At the r²SCAN level, Sr₂CoFeO₆ (space group #139) shows a crystallographic density Dx of 5.69 g/cc, a formation energy with respect to competing phases of 35 meV per atom, a cohesive energy of 5.13 eV atom⁻¹ and a DOS at EF of 0.09 per eV per atom.
At the r2SCAN+rVV10 level, Na₃Cu₂SiP₃ (space group #59) shows a formation energy of -0.37 eV atom⁻¹.
According to r²SCAN, Ca₂RuH₄ (space group #139) has a magnetization M of 0.00 μB/atom.
According to derived from perturbation theory for the dielectric response (r2SCAN), V2O5 (space group P4/n) has a highest principal index of refraction of 2.53 and a maximum principal value of the vanadium Born effective charge tensor of 8.08 e.
At the GGA-PBE level, NaTl₂TaS₄ (space group #40) shows a crystallographic density Dx of 5.50 g/cc, a formation energy with respect to competing phases of 14 meV per atom and a cohesive energy of 4.02 eV atom⁻¹.
At the r²SCAN level, Sr₅Au₂O₈ (space group #139) shows an O₂ release energy of 2.16 eV per molecule and a relative mass loss Δm/m0 for the first O₂ release step of 5.0 %.
At the GGA-PBEsol level, vanadium monoxide (space group #221) (in the NbO lattice) shows an electronic DOS in a window of about ±0.2 eV centered on the Fermi energy of 0.780 states/eV per atom, a spin polarisation of the electronic states near the Fermi level of 25.09 % and a largest local spin magnetic moment μ_spin of 0.181 Bohr magnetons.
According to r²SCAN, otavite (cadmium carbonate) (space group #167) has an effective hole mass mh* along the direction of largest mass of 3.41 m₀, an energy separation to the next band at the valence band maximum of 0.79 eV, a minimum direct CB1–CB2 splitting near the CBM of 1.38 eV and a smallest separation ΔE_min to the next band for near-edge hole states of 0.31 eV.